{"compound": "YFe₄B", "space_group": "P6/mmm", "method": "r2SCAN", "ε′(633 nm)": -3.1, "imaginary part of the relative permittivity at 633 nm": 23}
{"compound": "ZrPdZn", "space_group": "P6₃/mmc", "method": "r2SCAN", "modulus of rigidity (G) [GPa]": 47.3, "modulus of elasticity in tension [GPa]": 127, "Poisson's ratio ν": 0.34, "density ρ [g/cm^3]": 8.76, "K [GPa]": 133, "universal anisotropy": 0.13}
{"compound": "Sc2S2Te", "space_group": "Immm", "system": "(010) surface, 12.6 Å film", "method": "HSE06", "CBM depth below vacuum [eV]": 3.9}
{"compound": "Sc₂ZrAuN", "space_group": "P4/mmm", "method": "r2SCAN", "R(450 nm) [%]": 54, "R(550 nm) [%]": 48, "R(633 nm) [%]": 44, "R(650 nm) [%]": 42}